formula; symmetry; functional; result
BaSnCl4; #38; DFT (r2SCAN); unit cell volume (12 atoms) 376.8 Å³
ZnMnSi2O6; #15; r2SCANh; "unit cell volume 458.0 Å³; number of atoms in the cell 40"
Lu2Ni2O7; #227; BEEF-vdW; "unit cell volume 961.8 Å³; number of atoms in the cell 88"
TiSnO4; #119; hybrid DFT (HSE06); unit cell volume (Z = 2) 150.1 Å³
Rb2CaBrClI2; Immm; DFT (LDA); unit cell volume (Z = 2) 506.7 Å³
PbCO3; #59; r2SCAN+rVV10; "unit cell volume 120.4 Å³; number of formula units Z 2"
K4ZnSb2; #166; PET-OMAD-S (machine-learned potential); "unit cell volume (hexagonal axes) 869.0 Å³; number of atoms in the cell 21"
CdHg3S2Te2; #38; DFT (r2SCAN); "unit cell volume 488.7 Å³; number of formula units Z 2"
BaS3; #18; r2SCAN+rVV10; "unit cell volume 424.3 Å³; number of atoms in the cell 16; volume per atom 26.52 Å³"
antifluorite Rb2O; #225; PBE+D3; unit cell volume (Z = 4) 308.8 Å³
rutile SnO2; P42/mnm; DFT-PBEsol; unit cell volume (6 atoms) 73.29 Å³
LaOs2Ge2; #139; MACE-MPA-0 (machine-learned potential); "unit cell volume (Z = 2) 193.7 Å³; volume per atom 19.37 Å³"
AuAgIn; #107; DFT-PBEsol; unit cell volume (Z = 2) 111.4 Å³
Bi2Te3; #166; r2SCAN+rVV10; "unit cell volume (hexagonal axes, Z = 3) 571.6 Å³; volume per atom 38.11 Å³"
HfAgZn; #129; vdW-DF-cx; "unit cell volume 103.6 Å³; number of formula units Z 2"
CuAu-ordered InGaSb2; P-4m2; PET-OMAD-S (machine-learned potential); "unit cell volume 126.0 Å³; number of formula units Z 1; volume per atom 31.51 Å³"
NbPtGe; #62; PET-OMat-S (machine-learned potential); "unit cell volume 195.7 Å³; number of atoms in the cell 12"
K2BaTe; #139; r2SCAN+rVV10; unit cell volume (Z = 6) 1422 Å³
CoNi8; #139; DFT (r2SCAN); "unit cell volume 189.4 Å³; number of atoms in the cell 18"
TaW2MoN4; Amm2; MS2; "unit cell volume 163.6 Å³; number of atoms in the cell 16"
In3NPAs; #8; MACE-MPA-0 (machine-learned potential); "unit cell volume 559.2 Å³; number of atoms in the cell 24"
ordered Hf0.5Ti0.5O2; #51; PET-OMAD-S (machine-learned potential); "unit cell volume 150.6 Å³; number of atoms in the cell 12"
AuAgZnIn; #216; DFT-PBEsol; "unit cell volume 276.9 Å³; number of atoms in the cell 16"
BiInTe2; R-3m; r2SCAN+rVV10; "unit cell volume (hexagonal axes) 393.6 Å³; number of formula units Z 3; volume per atom 32.80 Å³"